{"compound": "ZrSn", "space_group": "F4̄3m", "method": "HSE06", "cell volume V [Å³]": 284.7, "number of atoms in the cell": 8}
{"compound": "Ca₂Mg(PO₄)₂·2H₂O", "space_group": "P1̄", "method": "r²SCAN", "unit cell volume (Z = 1) [Å³]": 184.7}
{"compound": "Tl₂SeS", "space_group": "Ima2", "method": "r²SCAN", "unit-cell volume [Å³]": 449.9, "number of formula units Z": 4}
{"compound": "Ti₄Ta₄SiGe₃", "space_group": "Amm2", "method": "r2SCAN-L", "unit-cell volume (24 atoms) [Å³]": 408.7}
{"compound": "Rb₂YNpSe₄", "space_group": "P2/m", "method": "r2SCAN+rVV10", "volume of the unit cell (8 atoms) [Å³]": 248.9}
{"compound": "Ga4P3Sb", "space_group": "Cm", "method": "r²SCAN", "unit cell volume (16 atoms) [Å³]": 355.1}
{"compound": "GeSe", "space_group": "R3̄m", "method": "r2SCAN+rVV10", "conventional cell volume (hexagonal axes, Z = 6) [Å³]": 284.7, "volume per atom [Å³]": 23.73}
{"compound": "TaPd₃", "space_group": "P6₃/mmc", "method": "SevenNet-0 (machine-learned potential)", "unit cell volume [Å³]": 124.9, "number of atoms in the cell": 8}
{"compound": "Ag₆SbAsO₈", "space_group": "P23", "method": "LDA", "cell volume V (16 atoms) [Å³]": 224.5, "volume per atom [Å³]": 14.03}
{"compound": "PbGe₂Se₃", "space_group": "P3̄m1", "method": "GGA-PBE", "cell volume [Å³]": 150.1, "number of formula units Z": 1, "volume per atom [Å³]": 25.02}
{"compound": "PtSeS", "space_group": "P3m1", "method": "r²SCAN", "unit cell volume [Å³]": 64.74, "number of atoms in the cell": 3}
{"compound": "ZrTiO₄", "space_group": "I4̄m2", "method": "r²SCAN", "conventional cell volume (12 atoms) [Å³]": 154.9}
{"compound": "Ta5Cr", "space_group": "P4/mmm", "method": "r²SCAN", "volume of the conventional unit cell [Å³]": 101.7, "number of formula units Z": 1}
{"compound": "Co2RhSi2", "space_group": "P4/mbm", "method": "r²SCAN", "cell volume [Å³]": 113.4, "number of formula units Z": 2, "volume per atom [Å³]": 11.34}
{"compound": "Zr2SnS6", "space_group": "C2/m", "method": "r2SCAN+rVV10", "conventional cell volume (18 atoms) [Å³]": 416.1}
{"compound": "Ba₂Ag₅Zn₅", "space_group": "Amm2", "method": "r2SCAN+rVV10", "unit-cell volume [Å³]": 504.7, "number of atoms in the cell": 24, "volume per atom [Å³]": 21.03}
{"compound": "3C-SiC", "space_group": "F-43m", "method": "PET-MAD-S 1.6 (machine-learned potential)", "cell volume V (Z = 4) [Å³]": 82.78}
{"compound": "Li2SbVO6", "space_group": "R-3", "method": "vdW-DF-C09", "unit cell volume (hexagonal axes, 30 atoms) [Å³]": 298.0, "volume per atom [Å³]": 9.934}
{"compound": "delafossite RhPdO₂", "method": "MACE-MPA-0 (machine-learned potential)", "volume of the unit cell (hexagonal axes) [Å³]": 151.3, "number of formula units Z": 3}
{"compound": "HfFe₂Sn", "space_group": "Fm3̄m", "method": "r²SCAN", "volume of the conventional unit cell [Å³]": 233.8, "number of atoms in the cell": 16}
{"compound": "NaCd₄As₃", "space_group": "R3̄m", "method": "r²SCAN", "cell volume V (hexagonal axes, Z = 3) [Å³]": 589.4, "volume per atom [Å³]": 24.56}
{"compound": "In₂PAs", "space_group": "P3m1", "method": "GFN1-xTB (tight binding)", "conventional cell volume (8 atoms) [Å³]": 218.1}
{"compound": "LaInPo₂", "space_group": "Amm2", "method": "HSE06", "conventional cell volume (Z = 2) [Å³]": 266.4}
{"compound": "LaPt₂Zn₃", "space_group": "P6/mmm", "method": "r²SCAN", "conventional cell volume (6 atoms) [Å³]": 108.8}